According to r²SCAN+rVV10, monoclinic Ni2CuS6 [No. 12] has a volume of the unit cell of 288.8 Å³ and a number of atoms in the cell of 18.
At the r²SCAN level, Ca2Ag2In [Immm] shows a volume of the unit cell (10 atoms) of 252.1 Å³ and a volume per atom of 25.21 Å³.
According to r²SCAN, orthorhombic Rb2PbO3 [No. 62] has a volume of the unit cell (Z = 4) of 488.9 Å³ and a volume per atom of 20.37 Å³.
According to PET-MAD-S 1.6 (machine-learned potential), orthorhombic TiNbSi4 [No. 38] has a volume of the unit cell (Z = 2) of 172.7 Å³.
According to HSE06, cubic Ra2CdWO6 [No. 225] has a volume of the unit cell of 602.0 Å³ and a number of formula units Z of 4.
At the HSEsol level, monoclinic TaCl5 [No. 12] shows a volume of the unit cell (Z = 12) of 2173 Å³ and a volume per atom of 30.18 Å³.
At the GGA-PBE level, full-Heusler FeCo2Ge shows a volume of the unit cell of 189.4 Å³, a number of formula units Z of 4 and a volume per atom of 11.84 Å³.
At the PBEsol+D3 level, hexagonal Ba2Zn2SiGe [No. 187] shows a volume of the unit cell of 154.4 Å³, a number of formula units Z of 1 and a volume per atom of 25.73 Å³.